DFT results

* CaNi2O4 (space group C2/c, no. 15): r2SCAN+U incompressibility 114 GPa
* V4W3 (space group I4/mmm, no. 139): r2SCAN incompressibility 243 GPa
* MnFe2Ga3 (space group Cmmm, no. 65): r2SCAN incompressibility 127 GPa
* TmN (space group Fm-3m): r2SCAN incompressibility 188 GPa
* Pd6CuIn (space group P4/mmm): r2SCAN incompressibility 169 GPa
* LaAgZn (space group Imm2, no. 44): r2SCAN incompressibility 60 GPa
* CrMoSe2S2 (space group P-6m2, no. 187): r2SCAN+rVV10 incompressibility 48 GPa
* Bi8Ni12O37 (space group P23, no. 195): r2SCAN incompressibility 123 GPa
* Cu2CdO4 (space group Fd-3m, no. 227): SevenNet-l3i5 (machine-learned potential) incompressibility 139 GPa
* CsVO(SO4)2 (space group P2_1/c, no. 14): r2SCAN incompressibility 24 GPa
* ZrTaAl2 (space group Pnma): r2SCAN incompressibility 129 GPa
* La3Cu2Sn2 (space group Immm, no. 71): r2SCAN+rVV10 incompressibility 63 GPa
* C7H6N6O6 (space group P-1, no. 2): r2SCAN+rVV10 incompressibility 20 GPa
* Y3Al4 (space group Immm, no. 71): r2SCAN incompressibility 69 GPa
* Rb2KAlO3 (space group C2/m, no. 12): r2SCAN+rVV10 incompressibility 47 GPa
* CaAgScTe3 (space group P2_1/m, no. 11): r2SCAN+rVV10 incompressibility 44 GPa
* BeCu2SiTe4 (space group I-42m, no. 121): PBEsol incompressibility 62 GPa
* layered double perovskite La2CuSnO6: r2SCAN incompressibility 149 GPa
* TiRe (space group Pm-3m): r2SCAN incompressibility 241 GPa
* Sc5Ir4Ag (space group P4/mmm, no. 123): r2SCAN incompressibility 146 GPa
* Sc5Si2Te2 (space group Cmce): r2SCAN incompressibility 76 GPa
* Sc2Pd4In3 (space group P-3m1, no. 164): r2SCAN incompressibility 117 GPa
* Ca2YPt4Ga3 (space group P-4m2, no. 115): r2SCAN incompressibility 101 GPa
* LaCoPO (lanthanum cobalt phosphide oxide) (space group P4/nmm, no. 129): r2SCAN incompressibility 108 GPa